hexagonal Hf2YN3 (P63/mmc); r2SCAN meta-GGA; unit cell volume (Z = 2): 151.4 Å³
Heusler InAu2Zr; HISS; unit cell volume (16 atoms): 307.5 Å³
triclinic Ta2Zr2Pb4O13 (P1); r2SCAN meta-GGA; unit cell volume (Z = 1): 311.6 Å³
cubic NiVSi (F-43m); GGA-PBE; unit cell volume (12 atoms): 164.7 Å³
ScZr3N (Pm-3m); HSE06 hybrid DFT; unit cell volume (5 atoms): 94.56 Å³; volume per atom: 18.91 Å³
hexagonal SnNaN (P63mc); GGA-PBEsol; unit cell volume: 104.0 Å³; number of formula units Z: 2
hexagonal GaMn6LuGe5 (P-6m2); r2SCAN meta-GGA; unit cell volume: 188.9 Å³; number of formula units Z: 1
ZnBr2 (I-42d); GGA-PBEsol; unit cell volume: 351.8 Å³; number of formula units Z: 4
orthorhombic CdBaSiTe4 (Ama2); r2SCAN+rVV10; unit cell volume: 1000 Å³; number of atoms in the cell: 28; volume per atom: 35.73 Å³
ScRuNiGa (F-43m); r2SCAN meta-GGA; unit cell volume: 225.5 Å³; number of atoms in the cell: 16
B2 MnPd (Pm-3m); WC (remark: not the ground state); unit cell volume: 29.19 Å³; number of atoms in the cell: 2; volume per atom: 14.60 Å³
C16 NiZr2; GGA-PBEsol; unit cell volume: 212.3 Å³; number of atoms in the cell: 12
hexagonal CuYSi (P63/mmc); r2SCAN meta-GGA; unit cell volume (Z = 2): 111.7 Å³
Ca4ZnAl (P4/mmm); PET-OMat-S (machine-learned potential); unit cell volume (Z = 1): 184.3 Å³
rhombohedral Cd4SSeTe2 (R3m); GGA-PBEsol; unit cell volume (hexagonal axes, 24 atoms): 722.9 Å³
monoclinic Mg2As2S4BrCl (Cm); vdW-DF3-opt1; unit cell volume: 423.5 Å³; number of atoms in the cell: 20; volume per atom: 21.17 Å³